Computed values

Within TASK, urea (CH4N2O) [P-421m] (at 6 GPa) is found to have an electron band mass of 2.43 m0.
Within r2SCAN+rVV10, Bi₂Sr₄O [No. 107] is found to have an electron band mass of 0.26 m0.
Within vdW-DF2, C10H10Br2CdN6O2 [P-1] (remark: doubtful) is found to have an electron band mass of 4.45 m0.
CdNa₂GeSe₄ [No. 5] was studied in r2SCAN+rVV10, where its electron band mass equals 0.26 m0.
TaOF₃ [No. 63] was studied in r2SCAN+rVV10, where its electron band mass equals 0.65 m0.
Within mTASK, SnAg₂Cl₆ [No. 148] (under biaxial strain of -3% in the (0001) plane, other dimensions fixed) is found to have an electron band mass of 1.06 m0.
Within DFT (r2SCAN), ThCeN₃H [No. 156] is found to have an electron band mass of 14.00 m0.
GaBa₂SbO₆ [No. 225] was studied in hybrid DFT (HSE06), where its electron band mass equals 0.19 m0.